First-principles data

According to r²SCAN, InZr4Se8 [R-3m] (element: Zr) has a mean screening shift of the Zr 3d5/2 core level of -0.09 eV.